Simulation summary

We ran DFT-r2SCAN on ScIn2Ga2N5 in Cm and found that its Hill-averaged shear modulus GH is 65.15 GPa, its Young's modulus E in the Hill approximation is 172.0 GPa, its ν (Hill average) is 0.320, its isotropic aggregate VP is 6.446 km s⁻¹, its transverse wave speed cT in a polycrystalline solid is 3.315 km s⁻¹ and its Debye temperature derived from elastic moduli is 463.5 K.